First-principles data

inverse perovskite Ba₃GeO (Pnma); r2SCAN+rVV10; lattice thermal conductivity along the most conductive direction at room temperature (BTE, r2SCAN): 1.25 W/m·K
Ga₃CuP₂Se₂ (P4̄m2); r²SCAN; lattice thermal conductivity along the most conductive direction at room temperature (BTE, r2SCAN): 12.51 W/m·K
Li₄GeO₄ (Cmcm); r²SCAN; lattice thermal conductivity along the most conductive direction at room temperature (BTE, r2SCAN): 12.39 W/m·K
ZnCdMg₂S₄ (I4̄2m); r²SCAN; lattice thermal conductivity along the most conductive direction at room temperature (BTE, r2SCAN): 10.87 W/m·K